mBEEF gives V₂CoNiSi₂ (P4̄m2) (+1% equibiaxial strain in (001), other strain components zero) (remark: doubtful) a net magnetic moment μ of 0.2 Bohr magnetons per atom.
r²SCAN gives MnTa4S8 (P63/mmc) a net magnetic moment μ of 0.3 Bohr magnetons per atom.
r²SCAN gives PbHfO₄ (P2₁2₁2) a net magnetic moment μ of 0.0 Bohr magnetons per atom.
WC predicts that NbTaCo (Imma) (cell parameters taken from NbTaV) has a net magnetic moment μ of 0.2 Bohr magnetons per atom.
HISS predicts that Na₂Ni₃ (C2/m) has a net magnetic moment μ of 0.5 Bohr magnetons per atom.
GGA-PBEsol gives PdNi₂Ga (P4/mmm) ((110) plane strained biaxially by -0.8%) a net magnetic moment μ of 0.2 Bohr magnetons per atom.
r²SCAN predicts that CsKCuPO₄ (P2₁2₁2₁) has a net magnetic moment μ of 0.0 Bohr magnetons per atom.
r²SCAN gives Li₇Ti₁₂CuB₃₂Cl (R3m) a net magnetic moment μ of 0.0 Bohr magnetons per atom.
r²SCAN+SOC gives MnPt₂ (Immm) (remark: not the ground state) a net magnetic moment μ of 1.4 Bohr magnetons per atom.
r²SCAN+D3(BJ) predicts that Zr3MoS4Se2Te2 (P1) has a net magnetic moment μ of 0.2 Bohr magnetons per atom.
r²SCAN predicts that layered LiCoO₂ has a net magnetic moment μ of 0.0 Bohr magnetons per atom.
r²SCAN predicts that Mn₃Ni₂Cu (P3̄m1) has a net magnetic moment μ of 2.2 Bohr magnetons per atom.
r²SCAN gives La₃Ni₂In₇ (Cmmm) a net magnetic moment μ of 0.0 Bohr magnetons per atom.
GGA-PBEsol gives IrNi5 (C2/m) (+1.6% uniaxial strain along [001]) a net magnetic moment μ of 0.5 Bohr magnetons per atom.
r²SCAN+U+rVV10 gives K₂SrMnCl₆ (P2₁/c) a net magnetic moment μ of 0.0 Bohr magnetons per atom.
HSE06+D3 predicts that RbO₂ (Immm) (remark: the magnetic order is undecided) has a net magnetic moment μ of 0.0 Bohr magnetons per atom.
HSE12s predicts that Cr₂Se₂ClI (Pmm2) has a net magnetic moment μ of 1.0 Bohr magnetons per atom.
r²SCAN+rVV10 gives C₂₂H₃₂Cl₂Cu₂N₆O₁₀ (P1̄) a net magnetic moment μ of 0.0 Bohr magnetons per atom.
r²SCAN+U+rVV10 gives BaCrCl₄ (C2/m) a net magnetic moment μ of 0.0 Bohr magnetons per atom.
r²SCAN predicts that Ru3Co4Sn2 (P-3m1) (on the lattice of Fe3Co4Sn2) has a net magnetic moment μ of 0.6 Bohr magnetons per atom.
r²SCAN gives Ti₆CuAg₂ (I4/mmm) a net magnetic moment μ of 0.0 Bohr magnetons per atom.
r²SCAN gives WCrSn (I4/mmm) a net magnetic moment μ of 0.0 Bohr magnetons per atom.
r²SCAN+rVV10 gives BaEuCu₂Sb₂ (P3̄m1) a net magnetic moment μ of 1.2 Bohr magnetons per atom.
rev-vdW-DF2 gives wurtzite NH₄F a net magnetic moment μ of 0.0 Bohr magnetons per atom.
r²SCAN predicts that MnNp₃S₆ (Cmc2₁) has a net magnetic moment μ of 0.0 Bohr magnetons per atom.
r²SCAN predicts that SrNbWO₆ (Pmn2₁) (remark: the magnetic order is undecided) has a net magnetic moment μ of 0.0 Bohr magnetons per atom.
r²SCAN predicts that CeYP₂ (R3̄m) has a net magnetic moment μ of 0.2 Bohr magnetons per atom.
r²SCAN+rVV10 predicts that PbY₅Te₄ (I4/m) has a net magnetic moment μ of 0.0 Bohr magnetons per atom.
r²SCAN predicts that GaSi (Pmma) has a net magnetic moment μ of 0.0 Bohr magnetons per atom.
r²SCAN gives C15b Laves phase CaMgNi₄ a net magnetic moment μ of 0.2 Bohr magnetons per atom.
HSE predicts that FePd5Sb (P4/mmm) (-2.25% uniaxial strain along [110], other dimensions held) has a net magnetic moment μ of 0.0 Bohr magnetons per atom.
r²SCAN predicts that Er₂ZnGe₃ (Pnma) (remark: 4f moments left out) has a net magnetic moment μ of 0.0 Bohr magnetons per atom.